Computed values

Compound, Functional, Remark, Net magnetic moment [μB/formula unit]
monoclinic AsFeO4, r2SCAN meta-GGA, not the ground state, 5.00